Simulation summary

Formula; Symmetry; Theory; Highest zone-centre vibrational wavenumber excluding the longitudinal-optical (LO) shift [1/cm]; Dominant Raman peak position (120–400 cm⁻¹ window) [1/cm]; Raman scattering efficiency of the strongest peak in the 120–400 cm⁻¹ range [10⁻⁹ per cm and steradian]; Peak area of the strongest Raman mode in the 120–400 cm⁻¹ region normalized to the area of the entire spectrum [%]; Total Raman scattering efficiency in the 120–400 cm⁻¹ range (excluding LO modes) [10⁻⁹ per cm and steradian]
Lu2ZrO5; C2/c; r2SCAN; 707; 394; 27.7; 8; 94.8
Cs2GeCl4; Cmcm, orthorhombic; r2SCAN+rVV10; 215; 169; 4819.2; 42; 10675.4